{"formula": "In₃N₂P", "sg": "I4̄m2, #119", "xc": "DFT-r2SCAN", "conventional cell volume (12 atoms) [Å³]": 222.6, "volume per atom [Å³]": 18.55}